compound  space group  functional  remark  result
Sr2CoZnO2Se2  P3m1  CHGNet 0.3.0+D3(BJ) (machine-learned potential)  not the ground state  volume of the unit cell 160.6 Å³; number of formula units Z 1
HgTl2SiTe4  I-42m  r2SCAN+rVV10  -  cell volume V 502.9 Å³; number of atoms in the cell 16
CoMnGe  P63/mmc  PBEsol  -  volume of the unit cell (6 atoms) 70.29 Å³
C49 titanium disilicide  Cmcm  PET-OMAD-S (machine-learned potential)  -  volume of the unit cell 167.0 Å³; number of atoms in the cell 12
Ba5AgZn4  P4/mmm  HSE06  -  unit cell volume 352.6 Å³; number of atoms in the cell 10
Ba2HfTaO6  P4/mmm  r2SCAN+D3(BJ)  -  unit cell volume 140.2 Å³; number of atoms in the cell 10
Pd9CdIn2  P-3m1  PET-MAD-S 1.6 (machine-learned potential)  -  conventional cell volume (12 atoms) 191.4 Å³
MgCdZnS3  P63mc  MACE-MPA-0 (machine-learned potential)  -  unit-cell volume 278.5 Å³; number of formula units Z 2; volume per atom 23.21 Å³
GaNiPdHf  F-43m  r2SCAN  -  unit-cell volume (Z = 4) 240.4 Å³
Sn2Ti3S3Se7  P3m1  r2SCAN+rVV10  -  unit cell volume (15 atoms) 347.2 Å³
NbTa2C3  I4/mmm  PBEsol  -  volume of the conventional unit cell (Z = 2) 131.5 Å³; volume per atom 10.96 Å³
Ho6Hf3Fe4P  P63/mmc  PBE  -  volume of the conventional unit cell 583.2 Å³; number of atoms in the cell 28